Computed values

- AuBa2Cu (space group Amm2), using the Ca2AuCu cell parameters: HSE06 calculated energy band gap 0.0 eV
- Co6FeTi5 (space group Immm): r2SCAN elastic stiffness constant C11 297 GPa, elastic stiffness constant C12 110 GPa, elastic stiffness constant C13 92.8 GPa, elastic stiffness constant C22 278 GPa, elastic stiffness constant C23 111 GPa, elastic stiffness constant C33 299 GPa